Formula & Symmetry & Method & Result \\
\hline
orthorhombic ordered HgS$_{0.25}$Se$_{0.5}$Te$_{0.25}$ & Cmmm, No. 65 & HSE & cell volume V (16 atoms) 384.9 Å³ \\
TiH2(BH4) & Pban & GGA-PBE & unit-cell volume (16 atoms) 98.56 Å³; volume per atom 6.160 Å³ \\
tetragonal Ba$_2$IrO$_4$ & I4/mmm, No. 139 & GGA-PBEsol & conventional cell volume (Z = 2) 210.2 Å³ \\
monoclinic Nb$_3$W$_2$ & C2/m, No. 12 & r²SCAN & volume of the unit cell (Z = 4) 340.0 Å³ \\
hexagonal Y$_5$Pb$_3$ & P6$_3$/mcm, No. 193 & DFT-LDA & cell volume 440.6 Å³; number of formula units Z 2; volume per atom 27.54 Å³ \\
tetragonal SrMnO$_3$ & I4/mcm, No. 140 & PET-OMat-S (machine-learned potential) & volume of the unit cell 233.3 Å³; number of atoms in the cell 20; volume per atom 11.66 Å³ \\
rhombohedral ZnAlSbS & R3m, No. 160 & PET-OMAD-S (machine-learned potential) & volume of the unit cell (hexagonal axes, Z = 3) 290.4 Å³ \\
monoclinic Li$_2$ZnSiSe$_2$Te$_2$ & C2, No. 5 & GGA-PBEsol & unit cell volume 399.4 Å³; number of formula units Z 2 \\
monoclinic CaB$_6$O$_{10}$ & Pm, No. 6 & r²SCAN & volume of the unit cell 157.6 Å³; number of atoms in the cell 17 \\
tetragonal BaPdAgSn$_2$ & P4/nmm, No. 129 & r²SCAN & unit cell volume (10 atoms) 255.0 Å³; volume per atom 25.50 Å³ \\
orthorhombic PrAsS & Pnma, No. 62 & r2SCAN+rVV10 & unit cell volume 554.9 Å³; number of atoms in the cell 24 \\
cubic SrBi$_3$ & Pm$\bar{3}$m, No. 221 & r²SCAN & unit cell volume 129.0 Å³; number of atoms in the cell 4 \\
cubic SrTiO3 & Pm-3m & r2SCAN+rVV10 & unit cell volume 59.20 Å³; number of atoms in the cell 5; volume per atom 11.84 Å³ \\
Ba2BiScO5 & Ima2 & r²SCAN & cell volume (36 atoms) 614.9 Å³ \\
tetragonal Hf$_4$ZrZn & P4/mmm, No. 123 & r²SCAN & unit cell volume (Z = 1) 127.0 Å³; volume per atom 21.16 Å³ \\
AcSbS3 & P212121 & r2SCAN+rVV10 & conventional cell volume (Z = 4) 505.4 Å³ \\